r2SCAN+DMFT at 600 K with a fixed double counting predicts that Mn2ZnGa (space group I4/mmm) has a DMFT magnetic-ion character of the band-edge states (lesser of the two edge values, 0 if there is no gap or a broad band defines it) of 0.00 % and a mean long-time local moment on manganese in dynamical mean-field theory of 2.94 μ_B.
r2SCAN with HSE06 band edges gives interstitial lutetium in orthorhombic lutetium molybdate a zero-phonon line (ZPL) for hole capture at q = +2 of 3.34 eV, a Franck–Condon relaxation energy on hole trapping by the +2 charge state of 1.26 eV, an average phonon energy for hole capture in charge state +2 of 76 meV, a lower-bound estimate of the Huang–Rhys parameter S for hole trapping in charge state +2 of 16.7, a classical NMP hole-capture barrier (initial charge state +2) of 0.86 eV and a free-to-bound emission peak (radiative hole capture, initial q = +2) of 2.08 eV.
r2SCAN+rVV10 predicts that C6H8N10 (space group P21/c) has a mean Bader effective charge QB of C of 1.53 e, a mean Bader effective charge QB of H of 0.48 e and a mean Bader effective charge QB of N of -1.30 e.
r2SCAN+rVV10 predicts that Fe2Sb3 (space group R-3c) ((0001)-plane biaxial strain: +1.5%, cell clamped out of plane) has a DOS within ~0.2 eV of EF of 0.656 states/eV per atom, a spin polarization near the Fermi level of -27.83 % and a largest atomic spin magnetic moment of 2.567 μ_B.